Computed values

zinc-blende ZnS (space group F-43m), S on Zn's site, in the growth that favours it most by r²SCAN with HSE06 band edges → charge-state +2 formation energy (EF at the VB maximum) 1.48 eV, charge-state +1 formation energy (EF at the VB maximum) 1.74 eV, charge-state 0 formation energy (EF at the VB maximum) 2.48 eV, charge-state -1 formation energy (EF at the VB maximum) 4.46 eV, charge-state -2 formation energy (EF at the VB maximum) 6.89 eV
La2RhIn6Sn2 (space group P4/mmm) by DFT-r2SCAN → distance between the nearest rhodium and indium atoms 2.78 Å, dNN(In–In) 2.93 Å, distance between the nearest lanthanum and tin atoms 3.34 Å
RbAgBrCl (space group Cmcm) by DFT-HSE06 → calculated minimum direct energy gap 3.85 eV, calculated E_gap with SO coupling 3.13 eV
gallium monosulfide (GaS) (space group R3m), T = 600 K by r²SCAN+rVV10 → cutoff frequency for 50% of the phonon heat transport in 100 nm grains 84 cm^-1, cutoff frequency for 90% of the phonon heat transport in 100 nm grains 141 cm^-1
La₆Ir₃Pt (space group P2₁/m) by DFT-r2SCAN → mean atoms-in-molecules (AIM) charge on La 1.30 e, mean atoms-in-molecules (AIM) charge on Ir -2.00 e, mean atoms-in-molecules (AIM) charge on Pt -1.81 e
HfAu₈ (space group I4/mmm) by DFT-r2SCAN → dip position in the reflection spectrum 490 nm, reflectivity at the dip 39 %
Al₂CS (space group P4̄m2), substitutional Mg impurity at the Al site, defect formation energy minimized over growth conditions by r²SCAN with HSE06 band edges → formation energy (EF = Eg/2) 2.56 eV
FeNi3P2 (space group Ibam) by DFT-r2SCAN → magnetization M 0.0 μ_B/atom
SrIr₁₂B₆ (space group R3̄m) by DFT-r2SCAN → optical dielectric constant (real part, 633 nm) 2.3, imaginary relative permittivity (2nk) at 633 nm 27
Ca₁₆Sn₁₅PO₄₈ (space group P1̄) by r²SCANh → crystallographic density Dx 5.50 g/cm³, decomposition energy (negative if stable) 68 meV per atom
ZnHfNbC (space group P2/m), fixed MgHfNbC cell by DFT-r2SCAN → mean NN distance 2.440 Å, mean Zn-site bond distance (CN = 12) 3.179 Å
MgNb₄O₁₀ (space group P1) by DFT-r2SCAN (remark: signs depend on the cell's orientation) → piezoelectric charge coefficient d11 -2.0 pC/N, piezoelectric charge coefficient d12 -0.6 pC/N, piezoelectric charge coefficient d13 2.6 pC/N, piezoelectric charge coefficient d14 -3.8 pC/N, piezoelectric charge coefficient d15 3.9 pC/N, piezoelectric charge coefficient d16 -6.2 pC/N